Formula & Symmetry & Method & Remark & Result \\
\hline
CsFeO2 & P42/mnm & r2SCAN+U & - & total magnetic moment per formula unit 0.00 μB \\
spiroffite (Mn2Te3O8) & - & r2SCANh & - & net moment per formula unit 0.00 μB \\
NaMg3AlS5 & P1 & r2SCAN+rVV10 & - & magnetic moment per formula unit 0.00 μB \\
chromium monoxide & P4_2/mmc & OFR2 & not the ground state & total magnetization 3.23 μB per formula unit \\
BaCd2 & Imma & rev-vdW-DF2 & - & magnetic moment 0.00 μB per formula unit \\
BaCa2As2 & P-3m1 & r2SCAN+rVV10 & - & total magnetic moment per formula unit 0.00 μB \\
dicalcium germanide & Fm-3m & r²SCAN & - & magnetic moment 0.00 μB per formula unit \\
Lu2CoRuGa2 & Pmc21 & r²SCAN & - & total magnetic moment per formula unit 0.00 μB \\
Sr2LaTa3O11 & Immm & r²SCAN & - & total magnetization 0.00 μB per formula unit \\
CuCoIn2Se5 & P1 & r2SCAN+rVV10 & - & total magnetic moment 0.00 μB/formula unit \\
HfTi2AlN & Cmcm & r²SCAN & - & total spin moment per formula unit 0.00 μB \\
MgFe2(PO4)2 & P1 & r2SCAN+U & - & magnetic moment 0.00 μB/formula unit \\
Sr2RuZnO6 & I4/m & PBEsol+SOC & - & magnetic moment per formula unit 1.98 μB \\
Gd2C2BrCl & Cm & r2SCAN+rVV10 & - & net moment per formula unit 0.00 μB \\
Ac2TlIn & Fm-3m & r²SCAN & - & total magnetic moment 0.00 μB/formula unit \\
silicon ditelluride & I-42d & r2SCAN+rVV10 & - & magnetic moment 0.00 μB per formula unit \\
Bi2WSiO8 & I-4 & r²SCAN & - & total magnetization 0.00 μB per formula unit \\
B2 FeCo & Pm-3m & revPBE & - & total spin moment 4.57 μB per formula unit \\
NbAl2Co & Fmmm & GGA-PBEsol & another spin order may be lower & magnetic moment 0.70 μB/formula unit \\
Pr2Cu7Al3 & P2/m & r²SCAN & 4f moments left out & total spin moment per formula unit 0.00 μB \\
CaCuAs & P-6m2 & r²SCAN & - & net moment 0.00 μB/formula unit \\
Co2Te & Cmcm & r2SCAN+rVV10 & - & magnetic moment per formula unit 3.1 μB \\
YTa2Fe3 & P4/mmm & r²SCAN & - & total magnetic moment per formula unit 1.08 μB \\
V6CoGe & Pm-3 & r²SCAN & - & net magnetic moment 0.00 μB/formula unit \\
Ba2SnTeO6 & Fm-3m & r2SCAN+rVV10 & - & magnetic moment 0.00 μB per formula unit \\
La3BeCl3 & Pm-3m & r2SCAN+rVV10 & - & total magnetic moment 0.00 μB/formula unit \\
Sr6Nb2O11 & P1 & r²SCAN & - & total spin moment 0.00 μB per formula unit \\
BaMnP2Se8 & P-3 & PBEsol+SOC & - & total magnetic moment 3.0 μB/formula unit \\
Ba3Ti3O8 & P-1 & r2SCAN+U & - & magnetic moment 0.00 μB/formula unit \\
Ruddlesden–Popper SRO327 & Ccce & r²SCAN & - & total magnetization 4.00 μB per formula unit \\
Fe2Ni & I4/mmm & GGA-PBEsol & - & net moment 5.35 μB/formula unit \\
Cd2Co3O8 & C2/m & r²SCAN & the magnetic order is undecided & total spin moment 0.00 μB per formula unit \\